Simulation summary

We ran r²SCAN-L on CsH2KO2 [No. 1] and found that its cell volume V is 99.66 Å³, its number of atoms in the cell is 6 and its volume per atom is 16.61 Å³.
When Co2NiW [No. 139] is calculated with HISS, the cell volume V (Z = 2) is 88.75 Å³.
When Ag2CdGeS4 [No. 121] is calculated with r2SCAN, the cell volume V (Z = 2) is 368.2 Å³.
We ran PET-OMAD-S (machine-learned potential) on tetragonal BaO4W and found that its cell volume V (Z = 4) is 396.9 Å³.